DFT (r2SCAN) run on monoclinic La4B4Cl5 [#12] finished: energy above hull = 0.0 meV/atom, cohesive energy = 5.38 eV/atom, states at Fermi level = 0.07 per eV per atom, unenhanced Sommerfeld coefficient = 2.1 mJ/(mol K²), density = 4.46 g/cm³
DFT (r2SCAN) run on rhombohedral ZnNi4Ti3 [#166] finished: energy above hull = 30 meV/atom, cohesive energy = 4.65 eV/atom, states at Fermi level = 0.81 per eV per atom, unenhanced Sommerfeld coefficient = 15.36 mJ/(mol K²), density = 7.13 g/cm³